{"formula": "hexagonal Ta₇InO₁₉", "sg": "#188", "xc": "r2SCAN+rVV10", "crystal density [g/cc]": 8.49, "signed distance to the hull of all other phases (positive above) [meV per atom]": 35, "energy of cohesion [eV atom⁻¹]": 7.26}
{"formula": "YSb3Se6", "sg": "P21/c", "xc": "r2SCAN", "crystal density [g/cc]": 5.16, "energy of cohesion [eV atom⁻¹]": 3.43}
{"formula": "Sr2SnC3", "sg": "C2/m", "xc": "r2SCAN", "crystal density [g/cc]": 3.97, "signed distance to the hull of all other phases (positive above) [meV per atom]": -8, "energy of cohesion [eV atom⁻¹]": 5.33, "Fermi-level density of states [per eV per atom]": 0.15}
{"formula": "cubic Pd₂ZrCa", "sg": "#225", "xc": "r2SCAN", "crystal density [g/cc]": 7.29, "signed distance to the hull of all other phases (positive above) [meV per atom]": 132, "energy of cohesion [eV atom⁻¹]": 4.55, "Fermi-level density of states [per eV per atom]": 0.64}
{"formula": "a-Si₀.₇₅Sr₀.₂₅OxNy (N/(N+O) = 0.67)", "xc": "r2SCAN+rVV10", "remark": "a learned potential made the glass", "volumetric mass density [g/cc]": 3.37}
{"formula": "orthorhombic Sr₃NaSi₄", "sg": "#25", "xc": "r2SCAN", "crystal density [g/cc]": 3.07, "signed distance to the hull of all other phases (positive above) [meV per atom]": 18, "energy of cohesion [eV atom⁻¹]": 3.57, "Fermi-level density of states [per eV per atom]": 0.24}
{"formula": "Zr5AlSn2", "sg": "I4/mcm", "xc": "PBEsol", "crystal density [g/cc]": 7.07, "signed distance to the hull of all other phases (positive above) [meV per atom]": -16, "Fermi-level density of states [per eV per atom]": 0.89}
{"formula": "Ca2MgPd2", "sg": "Immm", "xc": "r2SCAN", "crystal density [g/cc]": 4.65, "signed distance to the hull of all other phases (positive above) [meV per atom]": -13, "energy of cohesion [eV atom⁻¹]": 3.47, "Fermi-level density of states [per eV per atom]": 0.41}
{"formula": "triclinic Cu₂SrBa₃Se₄", "sg": "#1", "xc": "r2SCAN", "crystal density [g/cc]": 5.15, "signed distance to the hull of all other phases (positive above) [meV per atom]": 68, "energy of cohesion [eV atom⁻¹]": 4.42, "Fermi-level density of states [per eV per atom]": 0.06}
{"formula": "V8Ga", "sg": "I4/mmm", "xc": "r2SCAN", "crystal density [g/cc]": 6.50, "signed distance to the hull of all other phases (positive above) [meV per atom]": 34, "energy of cohesion [eV atom⁻¹]": 4.56, "Fermi-level density of states [per eV per atom]": 0.98}
{"formula": "CoSe2", "sg": "R-3m", "xc": "r2SCAN+rVV10", "crystal density [g/cc]": 6.28, "energy of cohesion [eV atom⁻¹]": 3.73, "Fermi-level density of states [per eV per atom]": 0.508, "lab value": "CoSe2 (trogtalite, pyrite type, cubic, Pa-3): density 7.09 g/cm³"}
{"formula": "Li2MnSnS4", "sg": "Pc", "xc": "r2SCAN", "crystal density [g/cc]": 2.972, "mean distance to the closest neighbouring atom [Å]": 2.411, "a-axis length [Å]": 6.439, "unit-cell edge length b [Å]": 6.848, "cell parameter along the c axis [Å]": 10.26, "∠(a, c) of the conventional cell [degrees]": 128.7, "lab value": "density 2.981 g/cm³ (β, monoclinic, calculated from X-ray cell)"}
{"formula": "rhombohedral Ga₄OSe₄", "sg": "#166", "xc": "r2SCAN", "crystal density [g/cc]": 4.64, "energy of cohesion [eV atom⁻¹]": 3.60}
{"formula": "a-Si₀.₈₃Li₀.₁₇O₁.₇₄₅", "xc": "r2SCAN+rVV10", "remark": "a learned potential made the glass", "volumetric mass density [g/cc]": 2.27}
{"formula": "orthorhombic Ga₂Pd₆S₉", "sg": "#22", "xc": "r2SCAN", "crystal density [g/cc]": 5.33, "signed distance to the hull of all other phases (positive above) [meV per atom]": 33, "energy of cohesion [eV atom⁻¹]": 3.87}
{"formula": "orthorhombic InBa₃", "sg": "#62", "xc": "r2SCAN", "crystal density [g/cc]": 4.12, "energy of cohesion [eV atom⁻¹]": 2.44, "Fermi-level density of states [per eV per atom]": 0.37}